r2SCAN predicts that RaGaSiH (P3m1) has a hole polaron binding energy (Fröhlich model) of 18 meV and a Fröhlich binding energy for electrons of 14 meV.
r2SCAN predicts that 3R-WS2 (R3m) has a hole polaron binding energy (Fröhlich model) of 0.1 meV and a Fröhlich binding energy for electrons of 0.1 meV.